strontium trisulfide in P-421m, No. 113 | hybrid DFT (HSE06) | cell volume V (Z = 2): 180.0 Å³
N4 Ti5 Zn2 in P-3m1, No. 164 | DFT (r2SCAN) | cell volume V: 123.5 Å³ | number of atoms in the cell: 11
tantalum oxytriiodide in C2/m, No. 12 | r²SCAN+D3(BJ) | cell volume V (20 atoms): 628.0 Å³
indium(III) antimonide | DFT (PBEsol) | cell volume V: 277.2 Å³ | number of atoms in the cell: 8
Li2 S3 Te1 in Cc, No. 9 | PET-OMAD-S (machine-learned potential) | cell volume V: 453.4 Å³ | number of formula units Z: 4
Bi2 Cs1 in Fd-3m, No. 227 | r²SCAN+D3(BJ) | cell volume V: 916.2 Å³ | number of formula units Z: 8
MgCu2CrF7 in Imma | PBE+U | cell volume V (44 atoms): 578.2 Å³
Nb2 O11 Sr6 in P1, No. 1 | r²SCAN+rVV10 | cell volume V: 299.4 Å³ | number of formula units Z: 1